Computed values

formula & symmetry & case & method & remark & result & expt. \\
\hline
NpB$_{12}$ & No. 225 & - & r²SCAN & - & volume-specific absorption cross-section σ$_{abs}$/V of a small sphere in H₂O (400–700 nm) 12 μm²/μm³; volume-specific absorption cross-section σ$_{abs}$/V of a small sphere in H₂O (700–1350 nm) 6.5 μm²/μm³ & - \\
TlFeMo$_{2}$O$_{8}$ & No. 62 & - & r2SCAN+U & - & hole effective mass along c 2.7 m_e; hole effective mass along the a axis 6.9 m_e; hole effective mass along the b axis 12 m_e & - \\
BaWO$_{4}$-II (010) surface & - & terminated by half a plane of O over half a plane of O, O, O, BaW, half a plane of O and O & r²SCAN & - & surface formation energy 0.6 J/m^2 & - \\
CsBe2Br5 & C2 & - & r2SCAN+rVV10 & - & E_above_hull 0.0 meV/atom; cohesive energy E$_{c}$ 3.41 eV per atom; density 3.99 g/cm^3 & - \\
RbAgScCl$_{5}$ & No. 15 & - & r2SCAN+rVV10 & - & m$_{e}$* (⊥ ab) 0.92 m_e; a-axis electron effective mass 2.7 m_e; electron effective mass m$_{e}$* along the b direction 2.9 m_e & - \\
Hf$_{6}$Co$_{5}$Ir & No. 71 & - & r²SCAN & - & shortest Hf–Co bond length 2.73 Å; shortest Hf–Ir bond length 2.78 Å & - \\
Cr$_{3}$AlC$_{2}$ & No. 194 & - & r²SCAN & - & largest local moment 1.80 μB; saturation magnetization 0.42 T; magnitude of the spin polarization at the Fermi level 8 %; ferromagnetic stabilization energy relative to the lowest competing magnetic order -30 meV per magnetic atom & - \\
TiMo$_{2}$C$_{3}$ & No. 194 & - & r²SCAN & - & formation energy per atom -0.5 eV per atom & - \\
BiAsSe$_{3}$ & No. 11 & Se vacancy defect (v$_{Se}$), 2e site at (0.58, 0.25, 0.37), most favorable growth conditions for the defect & r2SCAN+rVV10 with HSE06 band edges & further charges may be stable; By its imaginary polar vibration the perfect crystal would distort at 0 K, and these numbers are for the undistorted form & ΔH$_{f}$ (E$_{F}$ = E$_{VBM}$ + E$_{g}$/2) 0.41 eV & - \\
BaPt$_{4}$Al$_{4}$ (101) surface & No. 87 & thickness t = 8.2 Å & optB86b-vdW & doubtful & electronic density of states near the Fermi level (within about 0.2 eV) 0.421 states/eV per atom & - \\
OsO3F2 & P21/c & - & r2SCAN+rVV10 & - & hole effective mass along the b axis 7.1 m_e; m$_{h}$* at 17° from [10−1] 8.7 m_e; m$_{h}$* at 26° from [101] 16 m_e & - \\
SrAg$_{6}$F$_{8}$ & No. 148 & - & PBE0 & - & theoretical largest gap near E$_{F}$ 3.028 eV; theoretical electronic gap between occupied and empty levels 3.028 eV & - \\
wolframite InNbO$_{4}$ & - & electron carriers & HSE06+SOC & - & thermoelectric power (TEP) at 600 K with doping of 1e+18 per cubic centimetre -739 μV/K; thermoelectric power (TEP) at 600 K with doping of 1e+19 per cubic centimetre -541 μV/K; thermoelectric power (TEP) at 600 K with doping of 1e+20 per cubic centimetre -346 μV/K; thermoelectric power (TEP) at 600 K with doping of 1e+21 per cubic centimetre -166 μV/K & - \\
La$_{3}$TaO$_{7}$ & No. 2 & - & r²SCAN & - & electron effective mass 1.70 m_e & - \\
Ba2Pt6AlGe & C2/m & - & r²SCAN & - & principal component of the electric field gradient at the barium site 4.40 ×10²¹ V/m²; EFG asymmetry parameter η at the Ba site 0.70; Ba NQCC (absolute value) 25.1 MHz; highest Ba NQR frequency 13.5 MHz; principal component of the electric field gradient at the aluminum site -4.22 ×10²¹ V/m²; EFG asymmetry parameter η at the Al site 0.13 & - \\
BaYb2NiO5 & Immm & - & r2SCAN+U & - & E_above_hull 21 meV/atom; density 8.66 g/cm^3; spin-orbit-corrected formation energy per atom -2.916 eV per atom & - \\
Ca$_{2}$IrPdN & No. 123 & - & r²SCAN & - & shortest Ir–N bond length 1.86 Å; shortest Ca–N bond length 2.50 Å; shortest Ca–Pd bond length 3.12 Å & - \\
Zr$_{4}$InSnC$_{2}$ & No. 187 & - & r²SCAN & - & total e–ph coupling constant 0.28; percentage of the electron-phonon coupling constant λ from the three lowest branches 25 %; T$_{c}$ 0.00 K; anisotropic T$_{c}$ 0.00 K; electronic specific heat coefficient γ including electron-phonon enhancement 7.6 mJ/(K² mol of formula units); DOS at E$_{F}$ summed over both spin channels 0.31 per eV per atom & - \\
RbGeF$_{5}$ & No. 123 & - & r²SCAN & - & electron DOS effective mass 0.67 m_e; electron effective density of states (Nc) at room temperature 1.4e+19 per cm³; energy separation to the next conduction band 2.94 eV; effective mass of holes 5.0 m_e; hole DOS mass m$_{dh}$ 9.7 m_e; effective density of states in the valence band at room temperature 7.6e+20 per cm³ & - \\
RaTl2Po2 & R-3m & - & HSE06+D3 & - & volume 39 Å³ per atom & - \\
gurimite (Ba$_{3}$V$_{2}$O$_{8}$) & - & - & r2SCAN+U & - & theoretical direct band gap 4.38 eV & optical gap 4.0 eV (rhombohedral, fundamental absorption boundary, optical absorption) \\
C$_{15}$H$_{9}$BrCl$_{2}$O & No. 4 & - & r2SCAN+rVV10 & - & Bader volume averaged over C sites 10.4 Å^3; Bader volume averaged over H sites 6.2 Å^3; Bader volume averaged over O sites 19.0 Å^3; Bader volume averaged over Br sites 35.8 Å^3; Bader volume averaged over Cl sites 30.4 Å^3 & - \\
YZnGa & Immm & - & r²SCAN & - & Im ε$_{inter}$ at ħω = 0.5 eV 59; Im ε$_{inter}$ at ħω = 0.75 eV 20; Im ε$_{inter}$ at ħω = 1 eV 17; Im ε$_{inter}$ at ħω = 1.25 eV 18; Im ε$_{inter}$ at ħω = 1.5 eV 26; Im ε$_{inter}$ at ħω = 2 eV 12 & - \\
Li$_{2}$InAlSeS$_{3}$ & No. 1 & - & PET-MAD-S 1.6 (machine-learned potential) & - & min. optical phonon freq. at Γ (imag. as negative) 92.41 1/cm & - \\
half-Heusler TiCoSb & No. 216 & - & r²SCAN & - & formation energy per atom -0.7 eV per atom & - \\
alpha-Mg$_{2}$C$_{3}$ & - & -1% biaxial strain parallel to (001) & rSCAN & - & electron effective mass 0.47 m_e & - \\
SiO2 & I-43m & - & r²SCAN & signs depend on the cell's orientation & frequency-doubling coefficient d$_{14}$ 0.23 pm/V & - \\
SrSc$_{2}$Ni$_{3}$ & No. 123 & - & r²SCAN & - & elastic modulus c$_{11}$ 124 GPa; elastic modulus c$_{12}$ 53.2 GPa; elastic modulus c$_{13}$ 49.4 GPa; elastic modulus c$_{33}$ 140 GPa; elastic modulus c$_{44}$ 27.7 GPa; elastic modulus c$_{66}$ 39.6 GPa & - \\
Rb$_{2}$Pu(BO$_{3}$)$_{2}$ & No. 166 & - & r²SCAN & - & E_above_hull 28 meV/atom; cohesive energy E$_{c}$ 5.83 eV per atom; density 5.37 g/cm^3; spin-orbit-corrected formation energy per atom -2.735 eV per atom & - \\
SrMgBi$_{2}$ & No. 139 & - & r2SCAN+rVV10 & - & hyperbolic bandwidth 1.29 eV; average interband ε₂ between 800 and 2500 nm 3.6 & - \\
InSiS & R-3m & (0001) surface & r2SCAN+rVV10 & - & surface formation energy 0.1 J/m^2 & - \\
BaAu$_{2}$GeSe$_{2}$S$_{2}$ & No. 5 & - & r2SCAN+rVV10 & - & ⟨q$_{Bader}$⟩(Ba) 1.54 e; ⟨q$_{Bader}$⟩(Au) 0.02 e; ⟨q$_{Bader}$⟩(Ge) 1.20 e; ⟨q$_{Bader}$⟩(Se) -0.62 e; ⟨q$_{Bader}$⟩(S) -0.77 e & - \\